Computed values

Within HSE06 hybrid DFT, Fr2TlRhF6 (space group Fm-3m) is found to have a unit cell volume (Z = 4) of 830.5 Å³ and a volume per atom of 20.76 Å³.

Within r2SCAN+rVV10, C16H17IN2O3 (space group P-1) is found to have a conventional cell volume (78 atoms) of 773.0 Å³ and a volume per atom of 9.910 Å³.

La2Zn17 (space group R-3m) was studied in DFT (PBE), where its cell volume (hexagonal axes) equals 965.3 Å³ and its number of formula units Z equals 3.

Within r2SCAN meta-GGA, WAs (space group Pnma) is found to have a volume of the unit cell of 131.0 Å³ and a number of formula units Z of 4.

CsSb3O8 (space group C2/c) was studied in r2SCAN meta-GGA, where its cell volume V (48 atoms) equals 900.0 Å³.

Within HSE06+D3, LiScI4 (space group C2/m) is found to have a cell volume V (12 atoms) of 422.8 Å³ and a volume per atom of 35.23 Å³.

CaMg2Sb2 (space group P-3m1) was studied in r2SCAN+D4, where its unit cell volume (Z = 1) equals 140.6 Å³ and its volume per atom equals 28.12 Å³.

Au4Si (space group I-42m) was studied in HSE06 hybrid DFT, where its volume of the conventional unit cell equals 180.3 Å³ and its number of formula units Z equals 2.

CeIn3 (space group Pm-3m) was studied in rVV10, where its unit-cell volume (Z = 1) equals 107.2 Å³ and its volume per atom equals 26.79 Å³.

Within DFT (PBEsol), ErSc (space group P-6m2) is found to have a unit-cell volume (Z = 1) of 52.72 Å³.

ordered Ta0.25Nb0.75C (space group Pmm2) was studied in DFT (PBEsol), where its cell volume equals 180.1 Å³ and its number of atoms in the cell equals 16.

Ca2CdPAs (space group Cmc21) was studied in PET-MAD-S 1.6 (machine-learned potential), where its volume of the conventional unit cell (20 atoms) equals 491.2 Å³.

HfIrSn (space group Pnma) was studied in mBEEF, where its unit-cell volume equals 225.2 Å³ and its number of formula units Z equals 4.

Within r2SCAN meta-GGA, CoRuIr (space group Imm2) is found to have a cell volume V of 77.22 Å³ and a number of atoms in the cell of 6.

ZnHg3Se4 (space group Amm2) was studied in DFT-LDA, where its unit-cell volume equals 446.0 Å³ and its number of formula units Z equals 2.

Within PET-OMATPES (a learned potential that was trained on r2SCAN), at its own relaxed structure and not DFT's, GdPt (space group Pnma) is found to have a volume of the conventional unit cell (Z = 4) of 180.4 Å³.

Ga5N2Sb3 (space group R3m) was studied in r2SCAN meta-GGA, where its cell volume (hexagonal axes, Z = 3) equals 643.0 Å³.

Mg2CdZnSe4 (space group I-42m) was studied in r2SCAN+rVV10, where its unit cell volume equals 409.9 Å³ and its number of atoms in the cell equals 16.

Within DFT (PBEsol), TaV2C (space group Cmcm) is found to have a conventional cell volume (Z = 4) of 185.1 Å³.

CsBrCl6 (space group C2/m) was studied in DFT (PBEsol), where its cell volume V (16 atoms) equals 521.3 Å³ and its volume per atom equals 32.58 Å³.

Within DFT (PBEsol), KTlBiH (space group P3m1) is found to have a cell volume of 115.5 Å³, a number of formula units Z of 1 and a volume per atom of 28.88 Å³.

Hf3Ti3CoSb2 (space group P-62m) was studied in rSCAN, where its cell volume (Z = 1) equals 170.0 Å³ and its volume per atom equals 18.89 Å³.

ordered GaSe0.5S0.5 (space group P63mc) was studied in PBEsol+D3(BJ), where its volume of the conventional unit cell (8 atoms) equals 175.2 Å³.

Within MACE-MPA-0+D3(BJ) (machine-learned potential), TlInS3 (space group R3m) is found to have a unit cell volume (hexagonal axes) of 332.4 Å³, a number of formula units Z of 3 and a volume per atom of 22.16 Å³.

Lu2SSe2 (space group Immm) was studied in PET-OMat-S (machine-learned potential), where its unit cell volume equals 262.3 Å³, its number of formula units Z equals 2 and its volume per atom equals 26.23 Å³.

Within r2SCAN+SOC, RuCoNi2Si8 (space group P4/mmm) is found to have a unit cell volume (Z = 1) of 159.5 Å³.

Within r2SCAN meta-GGA, Ti3B4 (space group Immm) is found to have a volume of the unit cell of 135.5 Å³ and a number of formula units Z of 2.

IrGe (space group Pnma) was studied in vdW-DF2, where its conventional cell volume (Z = 4) equals 144.0 Å³ and its volume per atom equals 18.01 Å³.

LuFe2O4 (space group R-3m) was studied in HSEsol, where its unit cell volume (hexagonal axes, Z = 3) equals 248.0 Å³.

Within r2SCAN meta-GGA, Zr5MoN6 (space group C2/m) is found to have a unit cell volume of 281.5 Å³, a number of atoms in the cell of 24 and a volume per atom of 11.73 Å³.

Within r2SCAN meta-GGA, YTi2N3 (space group I4/mmm) is found to have a volume of the unit cell (Z = 2) of 135.7 Å³.

Within DFT (PBEsol), Cd3ZnSe4 (space group I-42m) is found to have a cell volume V of 423.3 Å³, a number of formula units Z of 2 and a volume per atom of 26.46 Å³.